At the r2SCAN meta-GGA level, Nb$_2$Si$_6$V (space group C222, orthorhombic) shows a shear modulus of 151 GPa, a Young's modulus of 356 GPa, a Poisson ratio of 0.18, a density of 5.37 g/cm³, a hydrostatic bulk modulus of 182 GPa and a universal anisotropy index of 0.07.